Computed values

Q: What does r²SCAN give for Mn3FeCo4 in P4/mmm?
A: The real part of the dielectric constant at a wavelength of 633 nm is 7.0 and the absorptive part ε2 of the complex permittivity for 633 nm light is 22.

Q: What does r²SCAN give for Au2TiAl in Fm-3m?
A: The real part of the dielectric constant at a wavelength of 633 nm is 5.1 and the absorptive part ε2 of the complex permittivity for 633 nm light is 12.

Q: What does r²SCAN give for YMgGa4 in P-6m2?
A: The real part of the dielectric constant at a wavelength of 633 nm is -9.7 and the absorptive part ε2 of the complex permittivity for 633 nm light is 28.

Q: What does r²SCAN give for LaYInSn in Amm2?
A: The real part of the dielectric constant at a wavelength of 633 nm is 7.6 and the absorptive part ε2 of the complex permittivity for 633 nm light is 18.

Q: What does r2SCAN+rVV10 give for Sc5Sb4Te in Immm?
A: The real part of the dielectric constant at a wavelength of 633 nm is 10 and the absorptive part ε2 of the complex permittivity for 633 nm light is 13.

Task: estimate the r²SCAN result for Zr3Pt5 in P4/mmm.
Answer: real part of the dielectric constant at a wavelength of 633 nm 9.7 and absorptive part ε2 of the complex permittivity for 633 nm light 12

Q: What does r²SCAN give for Sr2CuAu6Al in C2/m?
A: The real part of the dielectric constant at a wavelength of 633 nm is -7.2 and the absorptive part ε2 of the complex permittivity for 633 nm light is 15.

Task: estimate the r²SCAN result for HfPdAg in P4/nmm.
Answer: real part of the dielectric constant at a wavelength of 633 nm 8.3 and absorptive part ε2 of the complex permittivity for 633 nm light 14